Compound & Symmetry & Method & Total spin moment [μB per formula unit] \\
\hline
Cu2O(SeO4) & C2/c & r2SCAN+U & 0.00 \\
SrMgSnS4 & I-4 & r2SCAN & 0.00 \\